Calculated properties

r2SCAN+rVV10 run on C4O4N4Cl2 in P21/c finished: mean atoms-in-molecules (AIM) charge on C = 0.69 e, mean atoms-in-molecules (AIM) charge on O = -0.42 e, mean atoms-in-molecules (AIM) charge on N = -0.24 e, mean atoms-in-molecules (AIM) charge on Cl = -0.08 e
r2SCAN+rVV10 run on C20H26Cl4F2N8P4 in P-1 finished: effective electron mass at 15° to the [01−1] direction = 5.5 m₀, effective electron mass at 4° to the [111] direction = 10 m₀, effective electron mass at 23° to the [1−10] direction = 28 m₀
r2SCAN run on Ca2RhCuGa in Imm2 finished: L* = 78, CIE a* = -2, CIE b* = 3, C* value in CIELAB color space = 4
r2SCANh run on Ge23MoN32 in R-3m finished: volume = 9.9 Å^3/atom
r2SCAN run on CaAu2Al2 in I4/mmm finished: ρ × λ (worst axis) = 15.3 ×10⁻¹⁶ Ω m²
r2SCAN+rVV10 with HSE06 band edges run on P212121 Rb2S5(001) on Fm-3m PbSe(100) finished: valence band offset (Rb2S5 relative to PbSe) = -1.25 eV
r2SCAN run on Y3Ni2Rh2Si4 in Immm finished: bulk elastic modulus = 138 GPa
r2SCAN run on stannite-type copper zinc germanium sulfide, sulfur 2p core state, reference: 2H-TaS2, in space group 194 finished: binding energy relative to the valence band maximum = 162.41 eV, binding energy shift ΔE_B = 1.60 eV, core-level shift excluding final-state screening = 1.10 eV, final-state relaxation component of ΔBE = 0.49 eV